Q: What does r2SCAN give for hexagonal AmCu<sub>2</sub> (#191)?
A: The net moment per formula unit is 0.00 μB.

Task: estimate the PBEsol0 result for monoclinic Ni<sub>2</sub>V<sub>2</sub>O<sub>7</sub> (nickel(II) pyrovanadate) (#15) (remark: not the ground state).
Answer: net moment per formula unit 4.00 μB

Task: estimate the HSE06 result for CdGe2O5 (P-1).
Answer: net moment per formula unit 0.00 μB

Q: What does HSE06+D3 give for triclinic Au<sub>3</sub>IrSb<sub>4</sub>P<sub>8</sub>F<sub>48</sub> (#2)?
A: The net moment per formula unit is 0.00 μB.

Task: estimate the r²SCAN+rVV10 result for MoMn3As3 (Cm).
Answer: net moment per formula unit 7.24 μB

Task: estimate the r2SCAN result for orthorhombic LuCoSi<sub>2</sub>O<sub>7</sub> (#67).
Answer: net moment per formula unit 0.00 μB

Q: What does r2SCAN give for tetragonal Rb<sub>4</sub>Cu<sub>2</sub>Mg<sub>5</sub>S<sub>8</sub> (#111)?
A: The net moment per formula unit is 0.00 μB.

Task: estimate the WC result for orthorhombic Co<sub>3</sub>Cu<sub>3</sub>Sn<sub>2</sub> (#47) (remark: another spin order may be lower).
Answer: net moment per formula unit 1.69 μB